r2SCAN gives SrGe3S4 (Pm) a mean Bader basin volume (Sr) of 18.1 Å³, a mean Bader basin volume (Ge) of 18.6 Å³ and a mean Bader basin volume (S) of 26.3 Å³.